Computed values

We ran r2SCAN on delta-aluminum oxyhydroxide in #31 and found that its field gradient Vzz (Al) is 0.84 ×10²¹ V/m², its field gradient's asymmetry (Al) is 0.80, its quadrupole coupling size (Al) is 2.99 MHz, its highest NQR line (Al) is 0.818 MHz, its field gradient Vzz (H) is 2.06 ×10²¹ V/m² and its field gradient's asymmetry (H) is 0.09.

We ran r2SCAN on La₂ZrN₂S₂ in #139 and found that its field gradient Vzz (La) is -2.13 ×10²¹ V/m², its field gradient's asymmetry (La) is 0.00, its quadrupole coupling size (La) is 10.6 MHz, its highest NQR line (La) is 2.27 MHz, its field gradient Vzz (Zr) is 26.1 ×10²¹ V/m² and its field gradient's asymmetry (Zr) is 0.00.

When Sr₂RhN in #123 is calculated with r²SCAN+rVV10, the field gradient Vzz (N) is -3.61 ×10²¹ V/m², the field gradient's asymmetry (N) is 0.00, the quadrupole coupling size (N) is 1.79 MHz and the highest NQR line (N) is 1.34 MHz.

When Ag₂Au₈Al in #12 is calculated with r2SCAN, the field gradient Vzz (Ag) is -0.76 ×10²¹ V/m², the field gradient's asymmetry (Ag) is 0.63, the field gradient Vzz (Al) is 0.59 ×10²¹ V/m², the field gradient's asymmetry (Al) is 0.98, the quadrupole coupling size (Al) is 2.09 MHz and the highest NQR line (Al) is 0.556 MHz.

When yttrium monoxide in #164 is calculated with r²SCAN+rVV10, the field gradient Vzz (Y) is 3.44 ×10²¹ V/m², the field gradient's asymmetry (Y) is 0.00, the field gradient Vzz (O) is -0.64 ×10²¹ V/m², the field gradient's asymmetry (O) is 0.00, the quadrupole coupling size (O) is 0.396 MHz and the highest NQR line (O) is 0.119 MHz.

We ran r2SCAN on lithium oxide in #136 and found that its field gradient Vzz (Li) is 0.51 ×10²¹ V/m², its field gradient's asymmetry (Li) is 0.23, its quadrupole coupling size (Li) is 0.494 MHz, its highest NQR line (Li) is 0.249 MHz, its field gradient Vzz (O) is -2.50 ×10²¹ V/m² and its field gradient's asymmetry (O) is 0.30.

We ran r2SCAN on GdPd2Ge in Pnma and found that its field gradient Vzz (Gd) is 7.75 ×10²¹ V/m², its field gradient's asymmetry (Gd) is 0.75, its quadrupole coupling size (Gd) is 238 MHz, its highest NQR line (Gd) is 130 MHz, its field gradient Vzz (Pd) is -6.01 ×10²¹ V/m² and its field gradient's asymmetry (Pd) is 0.60.

When double perovskite Sr₂ScOsO₆ is calculated with r2SCAN, the field gradient Vzz (Sr) is -3.28 ×10²¹ V/m², the field gradient's asymmetry (Sr) is 0.72, the quadrupole coupling size (Sr) is 24.2 MHz, the highest NQR line (Sr) is 3.86 MHz, the field gradient Vzz (Sc) is 0.29 ×10²¹ V/m² and the field gradient's asymmetry (Sc) is 0.44.

We ran r²SCAN+rVV10 on AuBi₂ in #164 and found that its field gradient Vzz (Bi) is 6.68 ×10²¹ V/m², its field gradient's asymmetry (Bi) is 0.00, its quadrupole coupling size (Bi) is 68.2 MHz and its highest NQR line (Bi) is 11.4 MHz.

When NiB₄ in #8 is calculated with r2SCAN, the field gradient Vzz (Ni) is 5.50 ×10²¹ V/m², the field gradient's asymmetry (Ni) is 0.72, the quadrupole coupling size (Ni) is 21.5 MHz and the highest NQR line (Ni) is 11.7 MHz.

We ran r2SCAN on Sc4RhCu2In in R-3m and found that its field gradient Vzz (Rh) is 4.01 ×10²¹ V/m², its field gradient's asymmetry (Rh) is 0.00, its field gradient Vzz (Cu) is -0.30 ×10²¹ V/m², its field gradient's asymmetry (Cu) is 0.00, its quadrupole coupling size (Cu) is 1.59 MHz and its highest NQR line (Cu) is 0.796 MHz.

We ran r²SCAN+rVV10 on Ba₃Mg₂Bi₂Sb₂ in #12 and found that its field gradient Vzz (Mg) is 0.44 ×10²¹ V/m², its field gradient's asymmetry (Mg) is 0.95, its quadrupole coupling size (Mg) is 2.13 MHz, its highest NQR line (Mg) is 0.567 MHz, its field gradient Vzz (Bi) is -13.7 ×10²¹ V/m² and its field gradient's asymmetry (Bi) is 0.03.